Simulation summary

Co6Pt12Cu [R-3]; r2SCAN; cobalt 3d occupation number per atom 7.6; barycentre of the filled part of the Co 3d band referenced to the Fermi energy -2.77 eV; platinum 5d occupation number per atom 9.0; barycentre of the filled part of the Pt 5d band referenced to the Fermi energy -3.62 eV; copper 3d occupation number per atom 9.7; barycentre of the filled part of the Cu 3d band referenced to the Fermi energy -2.52 eV
Pd3CuSb8 [R-3]; r2SCAN; antimony 5p occupation number per atom 3.3; barycentre of the filled part of the Sb 5p band referenced to the Fermi energy -3.15 eV